DFT results

compound; symmetry; experimental value; functional; result
Ba2Ni2Rh; R-3m; -; r²SCAN+rVV10; "hull distance 18 meV atom⁻¹; cohesive energy Ec 4.12 eV/atom; total density of states (TDOS) at EF 0.51 per eV per atom; bare electronic specific heat coefficient γ 5.95 mJ/(mol K²); density 5.83 g/cm^3"
Ag4PdBa7; Cm, No. 8; -; r2SCAN; "hull distance 64 meV atom⁻¹; cohesive energy Ec 2.72 eV/atom; total density of states (TDOS) at EF 0.70 per eV per atom; bare electronic specific heat coefficient γ 19.9 mJ/(mol K²); density 4.91 g/cm^3"
Ga4Co; R-3m, No. 166; -; r2SCAN; "hull distance 82 meV atom⁻¹; cohesive energy Ec 3.28 eV/atom; total density of states (TDOS) at EF 0.34 per eV per atom; bare electronic specific heat coefficient γ 4.00 mJ/(mol K²); density 6.78 g/cm^3"
RhInGa; Pnma; -; r2SCAN; "hull distance 25 meV atom⁻¹; cohesive energy Ec 4.07 eV/atom; total density of states (TDOS) at EF 0.30 per eV per atom; bare electronic specific heat coefficient γ 2.10 mJ/(mol K²); density 9.44 g/cm^3"
Am2Cu3Ca4O8Cl4; I4/mmm, No. 139; -; r²SCAN+U+rVV10; "hull distance 36 meV atom⁻¹; total density of states (TDOS) at EF 0.21 per eV per atom; bare electronic specific heat coefficient γ 10.7 mJ/(mol K²); density 5.90 g/cm^3; ΔEf with SOC -2.493 eV/atom"
Mo3WV4; Pmmm, No. 47; -; r2SCAN; "hull distance 3 meV atom⁻¹; cohesive energy Ec 5.56 eV/atom; total density of states (TDOS) at EF 0.65 per eV per atom; bare electronic specific heat coefficient γ 12.32 mJ/(mol K²); density 9.79 g/cm^3; ΔEf with SOC -0.115 eV/atom"
Zr2RhAu; Amm2; -; r2SCAN; "hull distance 6 meV atom⁻¹; cohesive energy Ec 5.79 eV/atom; total density of states (TDOS) at EF 0.66 per eV per atom; bare electronic specific heat coefficient γ 6.20 mJ/(mol K²); density 10.39 g/cm^3; ΔEf with SOC -0.762 eV/atom"
RhCuSr2O6; I4/m, No. 87; -; r2SCAN; "hull distance 25 meV atom⁻¹; cohesive energy Ec 4.73 eV/atom; total density of states (TDOS) at EF 0.20 per eV per atom; bare electronic specific heat coefficient γ 4.8 mJ/(mol K²); density 6.07 g/cm^3"
Sn4CuLa2; Amm2, No. 38; -; r2SCAN; "hull distance 0.0 meV atom⁻¹; cohesive energy Ec 4.21 eV/atom; total density of states (TDOS) at EF 0.31 per eV per atom; bare electronic specific heat coefficient γ 5.11 mJ/(mol K²); density 7.20 g/cm^3; ΔEf with SOC -0.670 eV/atom"
Sn2Co3Zr2; R3m, No. 160; -; r2SCAN; "hull distance 16 meV atom⁻¹; cohesive energy Ec 4.99 eV/atom; total density of states (TDOS) at EF 0.62 per eV per atom; bare electronic specific heat coefficient γ 10.29 mJ/(mol K²); density 8.37 g/cm^3; ΔEf with SOC -0.408 eV/atom"
SnAu; P21/m, No. 11; "SnAu (hexagonal, P63/mmc): formation enthalpy -30.5 kJ/mol, or -0.158 eV/atom (298 K); SnAu (δ, NiAs type, P63/mmc): density 11.74 g/cm³"; r2SCAN; "hull distance 34 meV atom⁻¹; cohesive energy Ec 3.44 eV/atom; total density of states (TDOS) at EF 0.40 per eV per atom; bare electronic specific heat coefficient γ 1.90 mJ/(mol K²); density 11.84 g/cm^3; ΔEf with SOC -0.095 eV/atom"
Bi3TiBa3; Cmce, No. 64; -; r²SCAN+rVV10; "hull distance 44 meV atom⁻¹; cohesive energy Ec 3.68 eV/atom; total density of states (TDOS) at EF 0.38 per eV per atom; bare electronic specific heat coefficient γ 6.23 mJ/(mol K²); density 6.32 g/cm^3; ΔEf with SOC -0.920 eV/atom"